Computed values

* Co3Ir2Rh in Pmm2, No. 25: MACE-MPA-0 (machine-learned potential) unit cell volume 77.50 Å³, number of atoms in the cell 6, volume per atom 12.92 Å³
* Cs2PdSe8 in I4_1/acd, No. 142: rev-vdW-DF2 volume of the conventional unit cell 2892 Å³, number of atoms in the cell 88
* MoSi in P2_13, No. 198: PET-MAD-S 1.6 (machine-learned potential) unit cell volume (8 atoms) 113.4 Å³
* B2 LiMg: AM05 unit cell volume (Z = 1) 40.14 Å³
* As2Ba3Sb2SrZn2 in Pm, No. 6: r2SCAN volume of the unit cell (10 atoms) 343.5 Å³
* H9LaSr3 in P4/mmm, No. 123: r2SCAN cell volume V 189.7 Å³, number of atoms in the cell 13
* B4CSc3 in R-3m, No. 166: r2SCAN unit-cell volume (hexagonal axes) 259.4 Å³, number of atoms in the cell 24, volume per atom 10.81 Å³
* Pt6GaSb in Fm-3m: r2SCAN unit cell volume 504.1 Å³, number of formula units Z 4
* MnSe in P-3m1, No. 164: r2SCAN+rVV10 cell volume 97.07 Å³, number of formula units Z 2
* Ge2NiPtTi2 in R3m, No. 160: MACE-MPA-0 (machine-learned potential) unit cell volume (hexagonal axes) 300.5 Å³, number of formula units Z 3, volume per atom 16.69 Å³
* fcc Au: r2SCAN+rVV10 cell volume V 69.45 Å³, number of atoms in the cell 4, volume per atom 17.36 Å³
* La4GeSb2 in I-42d: r2SCAN+rVV10 volume of the conventional unit cell (Z = 4) 880.0 Å³, volume per atom 31.43 Å³
* Cr2Se3 in R-3c, No. 167: HSE06 cell volume V (hexagonal axes) 600.0 Å³, number of formula units Z 6
* Pb4S4SeSn2Te in Amm2, No. 38: PET-OMAD-S (machine-learned potential) volume of the conventional unit cell 660.9 Å³, number of atoms in the cell 24
* Au4CaIn2 in I4/mmm, No. 139: r2SCAN unit cell volume 290.8 Å³, number of atoms in the cell 14
* Mg8SSe7 in P3m1, No. 156: PET-OMat-S (machine-learned potential) unit-cell volume 423.1 Å³, number of formula units Z 1